Task: estimate the hybrid DFT (HSE06) result for NiPdVSe₄ (space group Imma, orthorhombic).
Answer: computed band gap 0.00 eV

Task: estimate the r²SCAN+U+rVV10 result for Ba₂CoBr₆ (space group P2₁/c, monoclinic).
Answer: Neel temperature 3.1 K, mean field temperature 4.1 K, Curie Weiss temperature -4.8 K, magnon bandwidth 0.77 meV, fastest magnon speed 0.59 km/s and slowest magnon speed 0.33 km/s

Task: estimate the r²SCAN+SOC result for Ti₂V₂O₇ (space group C2/m, monoclinic).
Answer: orbital moments (spins along b, V) -0.031 μB

Task: estimate the DFT (r2SCAN) result for Mg₅PdAu₆ (space group Immm, orthorhombic).
Answer: states at the Fermi level 0.29 per eV per atom